DFT results

According to r2SCAN, Cu3PtSr4 (space group #25) has a convex hull distance ΔE_hull of 34 meV atom⁻¹, an E_coh per atom of 3.35 eV atom⁻¹, an electronic density of states at the Fermi level N(EF) of 0.44 per eV per atom, a γ_band of 8.40 mJ/(mol K²), a ρ_calc of 5.52 g cm⁻³ and a formation energy E_f calculated with spin–orbit coupling (SOC) of -0.269 eV atom⁻¹.

According to r2SCAN, Rh4Y3La (space group #166) has a convex hull distance ΔE_hull of 60 meV atom⁻¹, an E_coh per atom of 5.56 eV atom⁻¹, an electronic density of states at the Fermi level N(EF) of 0.62 per eV per atom, a γ_band of 11.60 mJ/(mol K²) and a ρ_calc of 8.19 g cm⁻³.

At the r2SCAN+rVV10 level, SnZnSr2N (space group #11) shows a convex hull distance ΔE_hull of 30 meV atom⁻¹, an E_coh per atom of 3.47 eV atom⁻¹, an electronic density of states at the Fermi level N(EF) of 0.41 per eV per atom, a γ_band of 4.90 mJ/(mol K²), a ρ_calc of 4.94 g cm⁻³ and a formation energy E_f calculated with spin–orbit coupling (SOC) of -0.709 eV atom⁻¹.

According to r2SCAN, Hf2ZnAl5 (space group Pbam) has a convex hull distance ΔE_hull of 9 meV atom⁻¹, an E_coh per atom of 4.44 eV atom⁻¹, an electronic density of states at the Fermi level N(EF) of 0.28 per eV per atom, a γ_band of 5.28 mJ/(mol K²), a ρ_calc of 7.00 g cm⁻³ and a formation energy E_f calculated with spin–orbit coupling (SOC) of -0.422 eV atom⁻¹.

According to r2SCAN, Cm3Os2O10 (space group P-1) has a convex hull distance ΔE_hull of 0.0 meV atom⁻¹, an E_coh per atom of 6.12 eV atom⁻¹, an electronic density of states at the Fermi level N(EF) of 0.06 per eV per atom, a γ_band of 0.18 ×10⁻⁴ k_B/K per atom, a ρ_calc of 11.3 g cm⁻³ and a net magnetic moment of 0.00 μB per formula unit.

At the r2SCAN+rVV10 level, Y4GeBi2Se (space group #10) shows a convex hull distance ΔE_hull of 43 meV atom⁻¹, an E_coh per atom of 5.01 eV atom⁻¹, an electronic density of states at the Fermi level N(EF) of 0.14 per eV per atom, a γ_band of 2.72 mJ/(mol K²), a ρ_calc of 6.91 g cm⁻³ and a formation energy E_f calculated with spin–orbit coupling (SOC) of -1.352 eV atom⁻¹.

According to r2SCAN, AlRhTi (space group #189) has a convex hull distance ΔE_hull of 57 meV atom⁻¹, an E_coh per atom of 5.41 eV atom⁻¹, an electronic density of states at the Fermi level N(EF) of 0.32 per eV per atom, a γ_band of 2.25 mJ/(mol K²) and a ρ_calc of 6.58 g cm⁻³.

At the r2SCAN level, Al4CuNi3 (space group #123) shows a convex hull distance ΔE_hull of 11 meV atom⁻¹, an E_coh per atom of 4.60 eV atom⁻¹, an electronic density of states at the Fermi level N(EF) of 0.31 per eV per atom, a γ_band of 5.84 mJ/(mol K²) and a ρ_calc of 6.01 g cm⁻³.

At the r2SCAN level, YMgRhCu (space group F-43m) shows a convex hull distance ΔE_hull of 111 meV atom⁻¹, an E_coh per atom of 4.20 eV atom⁻¹, an electronic density of states at the Fermi level N(EF) of 0.64 per eV per atom, a γ_band of 6.04 mJ/(mol K²) and a ρ_calc of 6.48 g cm⁻³.

At the r2SCAN level, MgNi3As2 (space group C2/m) shows a convex hull distance ΔE_hull of 12 meV atom⁻¹, an E_coh per atom of 3.94 eV atom⁻¹, an electronic density of states at the Fermi level N(EF) of 0.45 per eV per atom, a γ_band of 6.36 mJ/(mol K²) and a ρ_calc of 6.96 g cm⁻³.

According to r2SCAN, Pt3NbTi2 (space group #74) has a convex hull distance ΔE_hull of 21 meV atom⁻¹, an E_coh per atom of 6.36 eV atom⁻¹, an electronic density of states at the Fermi level N(EF) of 0.67 per eV per atom, a γ_band of 9.48 mJ/(mol K²), a ρ_calc of 13.72 g cm⁻³ and a formation energy E_f calculated with spin–orbit coupling (SOC) of -0.879 eV atom⁻¹.

According to r2SCAN, Y4Ta2Ge3C3 (space group C2/c) has a convex hull distance ΔE_hull of 97 meV atom⁻¹, an E_coh per atom of 6.30 eV atom⁻¹, an electronic density of states at the Fermi level N(EF) of 0.32 per eV per atom, a γ_band of 9.0 mJ/(mol K²), a ρ_calc of 7.54 g cm⁻³ and a formation energy E_f calculated with spin–orbit coupling (SOC) of -0.725 eV atom⁻¹.

According to r2SCAN, GaRhNb14 (space group #65) has a convex hull distance ΔE_hull of 43 meV atom⁻¹, an E_coh per atom of 6.26 eV atom⁻¹, an electronic density of states at the Fermi level N(EF) of 0.87 per eV per atom, a γ_band of 32.8 mJ/(mol K²) and a ρ_calc of 8.72 g cm⁻³.

According to r2SCAN+rVV10, Au2BiSb3 (space group R-3) has a convex hull distance ΔE_hull of 9 meV atom⁻¹, an E_coh per atom of 3.13 eV atom⁻¹, an electronic density of states at the Fermi level N(EF) of 0.39 per eV per atom, a γ_band of 5.58 mJ/(mol K²), a ρ_calc of 10.42 g cm⁻³ and a formation energy E_f calculated with spin–orbit coupling (SOC) of -0.038 eV atom⁻¹.

At the r2SCAN level, Sc2MgZn3 (space group P-3m1) shows a convex hull distance ΔE_hull of 6 meV atom⁻¹, an E_coh per atom of 2.71 eV atom⁻¹, an electronic density of states at the Fermi level N(EF) of 0.54 per eV per atom, a γ_band of 7.62 mJ/(mol K²) and a ρ_calc of 4.81 g cm⁻³.

At the r2SCAN level, Al4PtThGe2 (space group #166) shows a convex hull distance ΔE_hull of 0.0 meV atom⁻¹, an E_coh per atom of 4.91 eV atom⁻¹, an electronic density of states at the Fermi level N(EF) of 0.29 per eV per atom, a γ_band of 5.36 mJ/(mol K²), a ρ_calc of 7.03 g cm⁻³ and a formation energy E_f calculated with spin–orbit coupling (SOC) of -0.690 eV atom⁻¹.

At the r2SCAN level, InPt4Tb (space group #216) (remark: 4f levels left out) shows a convex hull distance ΔE_hull of 45 meV atom⁻¹, an electronic density of states at the Fermi level N(EF) of 0.57 per eV per atom, a γ_band of 8.10 mJ/(mol K²), a ρ_calc of 16.02 g cm⁻³ and a formation energy E_f calculated with spin–orbit coupling (SOC) of -0.861 eV atom⁻¹.

At the r2SCAN level, Zn4CuRh5 (space group #123) shows a convex hull distance ΔE_hull of 39 meV atom⁻¹, an E_coh per atom of 4.01 eV atom⁻¹, an electronic density of states at the Fermi level N(EF) of 0.80 per eV per atom, a γ_band of 18.9 mJ/(mol K²) and a ρ_calc of 10.56 g cm⁻³.

At the r2SCAN level, InZnSr3 (space group #63) shows a convex hull distance ΔE_hull of 40 meV atom⁻¹, an E_coh per atom of 2.16 eV atom⁻¹, an electronic density of states at the Fermi level N(EF) of 0.69 per eV per atom, a γ_band of 8.10 mJ/(mol K²) and a ρ_calc of 4.05 g cm⁻³.

At the r2SCAN level, Th5LaS6 (space group #12) shows a convex hull distance ΔE_hull of 7 meV atom⁻¹, an E_coh per atom of 6.38 eV atom⁻¹, an electronic density of states at the Fermi level N(EF) of 0.57 per eV per atom, a γ_band of 16.2 mJ/(mol K²), a ρ_calc of 8.70 g cm⁻³ and a formation energy E_f calculated with spin–orbit coupling (SOC) of -2.086 eV atom⁻¹.

According to r2SCAN, AgPt2Sc (space group #123) has a convex hull distance ΔE_hull of 45 meV atom⁻¹, an E_coh per atom of 5.43 eV atom⁻¹, an electronic density of states at the Fermi level N(EF) of 0.17 per eV per atom, a γ_band of 1.56 mJ/(mol K²), a ρ_calc of 13.83 g cm⁻³ and a formation energy E_f calculated with spin–orbit coupling (SOC) of -0.841 eV atom⁻¹.

According to r2SCAN, Ag3Cu2Y3 (space group #189) has a convex hull distance ΔE_hull of 40 meV atom⁻¹, an E_coh per atom of 3.85 eV atom⁻¹, an electronic density of states at the Fermi level N(EF) of 0.59 per eV per atom, a γ_band of 11.20 mJ/(mol K²) and a ρ_calc of 7.07 g cm⁻³.

According to r2SCAN, SnZnY (space group #194) has a convex hull distance ΔE_hull of 0.0 meV atom⁻¹, an E_coh per atom of 3.64 eV atom⁻¹, an electronic density of states at the Fermi level N(EF) of 0.15 per eV per atom, a γ_band of 1.08 mJ/(mol K²), a ρ_calc of 6.53 g cm⁻³ and a formation energy E_f calculated with spin–orbit coupling (SOC) of -0.687 eV atom⁻¹.

At the r2SCAN+U level, Ga2MnSbO8 (space group #65) shows a convex hull distance ΔE_hull of 88 meV atom⁻¹, an electronic density of states at the Fermi level N(EF) of 0.19 per eV per atom, a γ_band of 5.5 mJ/(mol K²), a ρ_calc of 5.99 g cm⁻³ and a formation energy E_f calculated with spin–orbit coupling (SOC) of -1.769 eV atom⁻¹.

At the r2SCAN level, BaAg6In12 (space group R-3m) shows a convex hull distance ΔE_hull of 90 meV atom⁻¹, an E_coh per atom of 2.62 eV atom⁻¹, an electronic density of states at the Fermi level N(EF) of 0.37 per eV per atom, a γ_band of 16.7 mJ/(mol K²) and a ρ_calc of 7.67 g cm⁻³.

According to r2SCAN, Sc4RuCu (space group P4/mmm) has a convex hull distance ΔE_hull of 46 meV atom⁻¹, an E_coh per atom of 4.69 eV atom⁻¹, an electronic density of states at the Fermi level N(EF) of 0.58 per eV per atom, a γ_band of 8.16 mJ/(mol K²) and a ρ_calc of 4.77 g cm⁻³.

At the r2SCAN+rVV10 level, CuRb2Te2 (space group #12) shows a convex hull distance ΔE_hull of 42 meV atom⁻¹, an E_coh per atom of 2.94 eV atom⁻¹, an electronic density of states at the Fermi level N(EF) of 0.30 per eV per atom, a γ_band of 3.50 mJ/(mol K²), a ρ_calc of 4.54 g cm⁻³ and a formation energy E_f calculated with spin–orbit coupling (SOC) of -0.782 eV atom⁻¹.

According to r2SCAN, MgTi3Pd12 (space group P4/mmm) has a convex hull distance ΔE_hull of 0.0 meV atom⁻¹, an E_coh per atom of 4.69 eV atom⁻¹, an electronic density of states at the Fermi level N(EF) of 0.43 per eV per atom, a γ_band of 16.3 mJ/(mol K²) and a ρ_calc of 10.08 g cm⁻³.

At the r2SCAN level, In3AuSr2 (space group #69) shows a convex hull distance ΔE_hull of 52 meV atom⁻¹, an E_coh per atom of 3.00 eV atom⁻¹, an electronic density of states at the Fermi level N(EF) of 0.40 per eV per atom, a γ_band of 5.70 mJ/(mol K²), a ρ_calc of 6.93 g cm⁻³ and a formation energy E_f calculated with spin–orbit coupling (SOC) of -0.638 eV atom⁻¹.

At the r2SCAN level, Mn3CrTa2 (space group #166) shows a convex hull distance ΔE_hull of 29 meV atom⁻¹, an E_coh per atom of 4.91 eV atom⁻¹, an electronic density of states at the Fermi level N(EF) of 0.72 per eV per atom, a γ_band of 10.14 mJ/(mol K²), a ρ_calc of 11.56 g cm⁻³ and a formation energy E_f calculated with spin–orbit coupling (SOC) of -0.064 eV atom⁻¹.

At the r2SCAN level, Zn4CuRh (space group #63) shows a convex hull distance ΔE_hull of 59 meV atom⁻¹, an E_coh per atom of 2.77 eV atom⁻¹, an electronic density of states at the Fermi level N(EF) of 0.36 per eV per atom, a γ_band of 5.04 mJ/(mol K²) and a ρ_calc of 8.95 g cm⁻³.

According to r2SCAN, Au2AgBa8P (space group #10) has a convex hull distance ΔE_hull of 35 meV atom⁻¹, an E_coh per atom of 3.01 eV atom⁻¹, an electronic density of states at the Fermi level N(EF) of 0.67 per eV per atom, a γ_band of 19.0 mJ/(mol K²), a ρ_calc of 4.60 g cm⁻³ and a formation energy E_f calculated with spin–orbit coupling (SOC) of -0.555 eV atom⁻¹.